First-principles data

rVV10 gives Br3HgLi (C2/m) ((001) biaxial strain, ε = +0.5%) a lowest Γ-point phonon frequency excluding acoustic modes (imaginary reported as negative) of 14.61 cm^-1.